Crystal, Space group, Method, Absolute value of the nuclear quadrupole coupling constant of ruthenium [MHz], Ru NQR frequency ν_NQR (highest line) [MHz], V_zz at the Ga nucleus [×10²¹ V/m²], Asymmetry parameter of the electric field gradient at Ga, Absolute value of the nuclear quadrupole coupling constant of gallium [MHz], Ga NQR frequency ν_NQR (highest line) [MHz]
SrRuGa, P4/nmm, DFT (r2SCAN), 96.8, 29.1, 8.96, 0.00, 37.1, 18.5